compound  space group  method  clamped-ion dielectric permittivity ε(∞)  ε0 − ε∞  RI  optical birefringence  sub-gap reflectivity R  clamped-ion polarisability [Å³ per formula unit]
LiGaSi  F-43m  r²SCAN  17.4  2.42  4.17  0.000  0.376  9.99